DFT results

Q: What does r²SCAN give for KLiTe (space group P4/nmm)?
A: The volume of the conventional unit cell is 180.2 Å³, the number of atoms in the cell is 6 and the volume per atom is 30.03 Å³.

Q: What does r²SCAN give for Mg36Hf4BiN3 (space group P-3m1, trigonal)?
A: The conventional cell volume is 938.5 Å³, the number of formula units Z is 1 and the volume per atom is 21.33 Å³.

Task: estimate the rSCAN result for trigonal Te (space group P3121, trigonal).
Answer: unit cell volume 107.4 Å³ and number of atoms in the cell 3

Task: estimate the PET-OMat-S (machine-learned potential) result for La4RuIr (space group Cmmm, orthorhombic).
Answer: volume of the conventional unit cell 397.8 Å³, number of atoms in the cell 12 and volume per atom 33.15 Å³

Task: estimate the PET-MAD-S 1.6 (machine-learned potential) result for Al3GaN2AsSb (space group Pmm2).
Answer: unit cell volume (Z = 1) 142.0 Å³ and volume per atom 17.74 Å³

Task: estimate the GGA-PBE result for Ba2ZrTiO6 (space group Pmm2, orthorhombic).
Answer: conventional cell volume (10 atoms) 142.8 Å³

Task: estimate the r²SCAN result for Lu3FeN4 (space group Pmmm, orthorhombic).
Answer: unit cell volume 98.00 Å³ and number of atoms in the cell 8

Q: What does EAM (force field) give for Fe3Ni (space group P4/mmm, tetragonal)?
A: The volume of the unit cell is 46.65 Å³ and the number of atoms in the cell is 4.

Task: estimate the r2SCAN+rVV10 result for Mg3TeSe2 (space group Cc, monoclinic).
Answer: unit cell volume 677.5 Å³, number of atoms in the cell 24 and volume per atom 28.23 Å³

Task: estimate the AM05 result for BaAuNiAs2 (space group I-4m2, tetragonal).
Answer: volume of the unit cell 208.3 Å³, number of formula units Z 2 and volume per atom 20.83 Å³

Task: estimate the r²SCAN result for Ti3Ni (space group P4/mmm, tetragonal).
Answer: cell volume (Z = 1) 60.43 Å³

Q: What does r²SCAN give for Co5Ga4Sb2 (space group C2/m, monoclinic)?
A: The volume of the unit cell is 330.7 Å³, the number of formula units Z is 2 and the volume per atom is 15.03 Å³.

Q: What does MACE-MPA-0 (machine-learned potential) give for SnO (space group P212121, orthorhombic)?
A: The volume of the conventional unit cell is 341.5 Å³ and the number of atoms in the cell is 16.

Task: estimate the rev-vdW-DF2 result for Mo4S3Te5 (space group Cm, monoclinic).
Answer: unit cell volume 545.3 Å³ and number of formula units Z 2

Task: estimate the SevenNet-0 (machine-learned potential) result for Ag3Cu3Sn2 (space group Pm) (remark: doubtful: it relaxed to a cell whose proportions differ from the given one's by over 8%).
Answer: cell volume (8 atoms) 137.1 Å³ and volume per atom 17.14 Å³

Q: What does r²SCAN give for LuMg2TaN4 (space group C2/c, monoclinic)?
A: The volume of the conventional unit cell is 360.3 Å³, the number of formula units Z is 4 and the volume per atom is 11.26 Å³.

Task: estimate the r²SCAN result for TbInGe2O7 (space group C2/c).
Answer: volume of the conventional unit cell 598.8 Å³, number of atoms in the cell 44 and volume per atom 13.61 Å³

Task: estimate the MACE-MPA-0 (machine-learned potential) result for Pb4ZnS5 (space group I4).
Answer: conventional cell volume 511.8 Å³ and number of atoms in the cell 20

Q: What does r2SCAN+rVV10 give for NaLiMgTe2 (space group P3m1, trigonal)?
A: The unit-cell volume is 138.3 Å³ and the number of atoms in the cell is 5.

Task: estimate the DFT-LDA result for Ag2InGaTe4 (space group I-4, tetragonal).
Answer: unit cell volume 487.4 Å³ and number of formula units Z 2

Task: estimate the GGA-PBEsol result for PdCu5Zn6 (space group Cmmm).
Answer: unit-cell volume 302.0 Å³ and number of formula units Z 2

Task: estimate the r2SCAN+U result for MgVSiO4 (space group Imma).
Answer: unit-cell volume 271.6 Å³, number of formula units Z 4 and volume per atom 9.700 Å³

Task: estimate the r²SCAN result for MnFe3Au2C2 (space group Pm, monoclinic).
Answer: cell volume V 93.25 Å³ and number of atoms in the cell 8

Task: estimate the r²SCAN result for η-TiNi3 (space group P63/mmc, hexagonal).
Answer: unit cell volume (Z = 4) 182.1 Å³ and volume per atom 11.38 Å³